Task: estimate the r2SCAN+rVV10 result for amorphous Si29Ga8Te63 (remark: a learned potential made the glass; its conductivities tend to be high).
Answer: Cahill-Pohl minimum thermal conductivity at 300 K 0.25 W m-1 K-1, glass-limit thermal conductivity from Cahill's formula for T ≫ ΘD 0.26 W m-1 K-1, vL 2.35 km/s and transverse sound velocity 1.31 km/s

Task: estimate the r2SCAN+rVV10 result for amorphous As49Te51 (at.%) (remark: a learned potential made the glass; its conductivities tend to be high).
Answer: Cahill-Pohl minimum thermal conductivity at 300 K 0.25 W m-1 K-1, glass-limit thermal conductivity from Cahill's formula for T ≫ ΘD 0.26 W m-1 K-1, vL 2.21 km/s and transverse sound velocity 1.19 km/s

Task: estimate the r2SCAN+rVV10 result for amorphous silicon aluminum oxynitride (Si₀.₅₃Al₀.₄₇O₁.₁₇₇N₀.₃₉₂) (remark: a learned potential made the glass).
Answer: Cahill-Pohl minimum thermal conductivity at 300 K 1.4 W m-1 K-1, glass-limit thermal conductivity from Cahill's formula for T ≫ ΘD 1.8 W m-1 K-1, vL 7.87 km/s and transverse sound velocity 4.45 km/s

Task: estimate the r2SCAN+rVV10 result for amorphous Ge5Sb27Se18S50 (at.%) (remark: a learned potential made the glass; its conductivities tend to be high).
Answer: Cahill-Pohl minimum thermal conductivity at 300 K 0.32 W m-1 K-1, glass-limit thermal conductivity from Cahill's formula for T ≫ ΘD 0.32 W m-1 K-1, vL 2.55 km/s and transverse sound velocity 1.40 km/s